With GFN1-xTB (tight binding), we obtain for BP [Fm-3m] a volume of the unit cell of 84.43 Å³, a number of atoms in the cell of 8 and a volume per atom of 10.55 Å³.
Calculations on TiTa2W2Mo4 [C2/m] with EAM (force field) yield a volume of the unit cell (18 atoms) of 294.1 Å³.
With MACE-MPA-0 (machine-learned potential), we obtain for In5 Ni4 Sn3 [P-43m, cubic] a volume of the unit cell of 242.5 Å³, a number of atoms in the cell of 12 and a volume per atom of 20.21 Å³.
With r2SCAN+U, we obtain for Pt2TiO4 [I41/amd] a volume of the unit cell (28 atoms) of 405.4 Å³.
With PET-OMat-S (machine-learned potential), we obtain for Bi1 In1 Se2 [P4/mmm, tetragonal] a volume of the unit cell of 112.2 Å³ and a number of formula units Z of 1.
Calculations on Cd1 Cs1 F5 Rb2 [Immm, orthorhombic] with LDA yield a volume of the unit cell (18 atoms) of 342.5 Å³.
With r2SCAN+rVV10, we obtain for Cu1 F3 Fe1 O1 [P21, monoclinic] a volume of the unit cell (Z = 2) of 132.0 Å³ and a volume per atom of 11.00 Å³.
Calculations on Ag1 Ru3 [P4/mmm, tetragonal] with PBEsol yield a volume of the unit cell of 56.65 Å³ and a number of formula units Z of 1.